iron(II) sulfide (P63/mmc); rev-vdW-DF2; unit cell volume (Z = 2) 48.50 Å³
Sr2Ga (I4/mmm); r²SCAN+rVV10; unit-cell volume 220.4 Å³; number of atoms in the cell 6
ScAl (Pbcm); r2SCAN; unit cell volume 318.4 Å³; number of formula units Z 8
LiAcAgGe2 (I-4m2); r2SCAN; cell volume V (10 atoms) 216.0 Å³
KRuO3 (Pm-3m); r2SCAN; volume of the unit cell (Z = 1) 57.91 Å³
CaLuAgTe3 (Pnma); r²SCAN+rVV10; unit-cell volume 685.2 Å³; number of atoms in the cell 24
A15 Nb3Si (Pm-3n); PBEsol; volume of the conventional unit cell 129.2 Å³; number of formula units Z 2
Ba3Ga2O6 (I4/mmm); MACE-MPA-0 (machine-learned potential); cell volume V 353.7 Å³; number of atoms in the cell 22
Rb3Pr3P4S16 (P-1); r²SCAN+rVV10; volume of the conventional unit cell (Z = 2) 1382 Å³
TiSnO3 (R-3); PBE; unit cell volume (hexagonal axes, 30 atoms) 542.7 Å³
LaBi3Fe4O12 (R3); r²SCAN+U; conventional cell volume (hexagonal axes, Z = 3) 744.0 Å³; volume per atom 12.40 Å³
AuAg2Sb (P-6m2); MACE-MPA-0 (machine-learned potential); cell volume 82.16 Å³; number of formula units Z 1
SnCuO2 (P4mm); PBE+D3(BJ); volume of the unit cell 61.15 Å³; number of atoms in the cell 4
W6FeNi (Pm-3); SevenNet-l3i5 (machine-learned potential); cell volume 121.1 Å³; number of atoms in the cell 8; volume per atom 15.14 Å³
MgBe2Se3 (Cc); optB86b-vdW; unit cell volume (24 atoms) 479.6 Å³
Nb10Ge7 (P-31m); r2SCAN; unit-cell volume 284.4 Å³; number of formula units Z 1; volume per atom 16.73 Å³
HfTeH2 (R3m); r2SCAN; unit-cell volume (hexagonal axes, 12 atoms) 165.9 Å³
Mg3IrGa3Ge2 (P-62m); r2SCAN; volume of the unit cell (9 atoms) 157.6 Å³
CdZnO2 (P-4m2); WC; conventional cell volume 55.54 Å³; number of formula units Z 1; volume per atom 13.89 Å³
Bi2Sb6SeSTe10 (Pm); PET-OMAD-S+D3(BJ) (machine-learned potential); volume of the unit cell 579.2 Å³; number of formula units Z 1; volume per atom 28.96 Å³
WMo2S5Te (P3m1); rVV10; volume of the unit cell 176.8 Å³; number of formula units Z 1
Pd4B (C2/c); r2SCAN; conventional cell volume 272.4 Å³; number of atoms in the cell 20
Rh8CoNi (P2/m); r2SCAN (remark: doubtful); volume of the conventional unit cell 132.5 Å³; number of atoms in the cell 10
Tl3In5S4 (P3m1); PET-MAD-S 1.6 (machine-learned potential); cell volume V 327.9 Å³; number of formula units Z 1